Q: What does r²SCAN give for the (001) surface of Mn8Co13Sb8 (space group I-4m2)?
A: The surface formation energy is 1.44 J/m2.

Q: What does AM05 give for NiCaF<sub>6</sub> (space group R-3)?
A: The computed energy gap is 1.50 eV.